Formula	Symmetry	Functional	Result
Rh₂SrS₆	P-31m	hybrid DFT (HSE06)	cell volume V 177.5 Å³; number of formula units Z 1
Pd₂Co₇La₃	R-3m	DFT (r2SCAN)	cell volume V (hexagonal axes, Z = 3) 597.6 Å³
Sc₄Y₄As₄Bi₃Sb	R3m	DFT-PBEsol	cell volume V (hexagonal axes) 1180 Å³; number of atoms in the cell 48; volume per atom 24.59 Å³
Sr₂BaSi₆N₂O₁₂	P-3	DFT-PBEsol	cell volume V 298.9 Å³; number of formula units Z 1
BaRhSi3	I4mm	r²SCAN+SOC	cell volume V 193.9 Å³; number of formula units Z 2
PbCuInS₃	Ama2	DFT-PBEsol	cell volume V 482.3 Å³; number of atoms in the cell 24
NiCu2Zn3	P4/mmm	DFT (r2SCAN)	cell volume V 72.90 Å³; number of atoms in the cell 6; volume per atom 12.15 Å³
WZnCdMgO₆	R3	DFT-PBEsol	cell volume V (hexagonal axes, 30 atoms) 335.6 Å³